Computed values

Ag₂HgGeS₄ (#121)
functional: HSE06 hybrid DFT
calculated band-gap energy: 1.27 eV

BaSrCaPbSe₄ (#2), P2/m-ordered
functional: B1WC
calculated band-gap energy: 2.86 eV

Sr₃Li₂AuSn₃ (#155)
functional: HSEsol+SOC
calculated band-gap energy: 0.00 eV

gaspéite (NiCO₃)
functional: LDA+U
remark: not the ground state
calculated band-gap energy: 2.77 eV

Fr2EuInI6 (Fm-3m)
functional: r2SCAN+rVV10
calculated band-gap energy: 0.00 eV

C₂₄H₂₈N₂O₄ (#15), under 3 GPa pressure
functional: SCAN0
calculated band-gap energy: 2.90 eV

AgCu₃Pt₂ (#156)
functional: HSE06 hybrid DFT
calculated band-gap energy: 0.00 eV

V₅CuOs₄ (#123)
functional: AM05
calculated band-gap energy: 0.00 eV